First-principles data

1. CsVO2 [P4/mmm]: SCAN (remark: not the ground state) magnetic moment 2.85 μB per formula unit
2. KMgIr4ZnP2 [P4/mmm]: r2SCAN meta-GGA magnetic moment 0.00 μB per formula unit